Calculated properties

compound  space group  theory  remark  result
Ba2FeRuSe6  Fm-3m  HSE06  another spin order may be lower  magnetic moment per formula unit 7.98 μB
La4Ni3O10  Cmce  optB88-vdW  in its own antiferromagnetic order  M_tot 0.00 μB per formula unit
CoNi8Pt4  C2/m  optPBE-vdW  another spin order may be lower  magnetic moment 8.14 μB per formula unit
O10ScTaTi2Zn2  Pbcm  r2SCAN  -  total magnetic moment 0.00 μB/formula unit
H2SiCO  P-62m  r²SCAN+rVV10  -  net magnetisation per formula unit 0.00 μ_B
CuLiO4P  P21/c  HSE06  -  magnetic moment 0.00 μB/formula unit
C2CoFe  Pmc21  PBE  another spin order may be lower  magnetic moment 2.94 μB/formula unit
Co4FeTi3  Im-3m  r2SCAN  another spin order may be lower  net magnetic moment 7.54 μB per formula unit
F7InSr2  P21/c  r2SCAN  -  magnetic moment 0.00 μB per formula unit
F6FePd  R-3  MVS  -  total magnetic moment per formula unit 4.00 μB
AgBaF7Fe  Cc  r²SCAN+U  -  magnetic moment per formula unit 0.00 μB
CCuPd  P-3  r2SCAN  -  net magnetic moment 0.00 μB/formula unit
LaMnPdSb2  P4/nmm  PBEsol  another spin order may be lower  net magnetic moment 2.64 μB/formula unit
Bi3Mg4Na4Sb  P4mm  r²SCAN+rVV10  -  magnetic moment 0.00 μB per formula unit
Ta7W  Pm-3  r2SCAN  -  magnetic moment 0.00 μB per formula unit
BeCo23O24  P1  r²SCAN+U  the magnetic order is undecided  total spin moment 3.00 μB/formula unit
CuInMgTe3  C2221  r²SCAN+rVV10  -  magnetic moment 0.00 μB per formula unit
GdZn2  Imma  r2SCAN  -  total spin moment per formula unit 7.78 μB
Mn3NaO4  Pc  r2SCAN  the magnetic order is undecided  total magnetic moment 4.0 μB per formula unit
Ba2BiO6V  P4/mmm  r2SCAN  another spin order may be lower  total magnetic moment 0.86 μB/formula unit
SbTi3  Pm-3n  LDA  -  magnetic moment per formula unit 0.00 μB
CuS6Se2TaW3  P63mc  r²SCAN+rVV10  -  magnetic moment 0.00 μB/formula unit
KMo2O4  Fd-3m  PBE  not the ground state  magnetic moment 4.66 μB/formula unit
F8FeLi5  Cmmm  PBE+U  other calculations of this phase find no net moment  magnetic moment 5.00 μB per formula unit